DFT results

Within r2SCAN with HSE06 band edges, the C vacancy (V_C) in 6H-SiC (Wyckoff position 2b at (1/3, 2/3, 0.04)) is found to have a transition level above valence band (+2/+1) of 1.69 eV, a transition level below conduction band (+2/+1) of 1.23 eV, a transition level above valence band (+1/0) of 1.92 eV, a transition level below conduction band (+1/0) of 0.99 eV, a transition level above valence band (0/-1) of 2.81 eV and a transition level below conduction band (0/-1) of 0.10 eV.

Li on Ca's site in Ca2Ge (space group Pnma) (site 4c at 0.15 0.25 0.58) was studied in hybrid DFT (HSE06), where its transition level above valence band (0/-1) equals 0.00 eV and its transition level below conduction band (0/-1) equals 0.74 eV.